Simulation summary

Ru5PdGa6 (Immm) / vdW-DF3-opt1 / density of states within about 0.4 eV of the Fermi energy: 0.671 states/eV per atom
ordered MnNiGe0.5Si0.5 (Pmc2_1) / r2SCAN / Fermi-level density of states: 0.33 per eV per atom